| formula | space group | method | Re(ε) at 633 nm | dielectric loss factor ε″ at 633 nm wavelength |
|---|---|---|---|---|
| SrAl<sub>2</sub>Si<sub>2</sub> | Pnma | r2SCAN | 27 | 19 |
| ScNi<sub>2</sub>Si<sub>2</sub> | P4/nmm | r2SCAN | 1.1 | 14 |
| Bi<sub>4</sub>InTe<sub>7</sub> | P-3m1 | r2SCAN+rVV10 | 24 | 34 |
| CuPd<sub>2</sub>Te<sub>2</sub> | Ibam | r2SCAN | -4.8 | 10 |